| Crystal | Space group | Case | Method | Result |
|---|---|---|---|---|
| Hf2Si | I4/mcm, No. 140 | +2.4% (001) biaxial strain | BEEF-vdW | strain energy Es 19.84 meV per atom; average of the two in-plane principal stresses (tension taken as positive) 6.899 GPa |
| ScSnSbTe4 | R3m | -1% uniaxial strain along [0001] | optB88-vdW | strain energy Es 0.493 meV per atom; uniaxial normal stress (compression negative) -0.403 GPa |
| Nb2W5 | R-3m, No. 166 | +0.5% (0001) biaxial strain | PET-MAD-S 1.6 (machine-learned potential) | strain energy Es 0.909 meV per atom; average of the two in-plane principal stresses (tension taken as positive) 1.758 GPa |
| thortveitite-type As2Cu2O7 | - | uniaxial strain ∥ [001]: -0.8% | PET-OMat-S (machine-learned potential) | strain energy Es 0.132 meV per atom; uniaxial normal stress (compression negative) -0.380 GPa |